Computed values

Crystal; Space group; System; Theory; Mean lattice thermal conductivity at 300 K by the Boltzmann equation in HSE06, with one element's mass changed [W/(m K)]; Lattice thermal conductivity in its best direction at 300 K by the Boltzmann equation in HSE06, with one element's mass changed [W/(m K)]; Lattice thermal conductivity in its worst direction at 300 K by the Boltzmann equation in HSE06, with one element's mass changed [W/(m K)]; Ratio of the best direction's lattice thermal conductivity to the worst's at 300 K by the Boltzmann equation in HSE06, with one element's mass changed; Mean lattice thermal conductivity with one isotope of each element at 300 K by the Boltzmann equation in HSE06, with one element's mass changed [W/(m K)]; Mean width of the phonons, as a share of their frequency, at 300 K by the Boltzmann equation in HSE06, with one element's mass changed [%]
potassium cuprate(III); Cmcm; temperature: 300, mass of: K, mass: 12.5; Boltzmann equation in the hybrid HSE06, with K's mass set to 12.5; 8.14; 18.82; 2.20; 8.55; 8.20; 2.88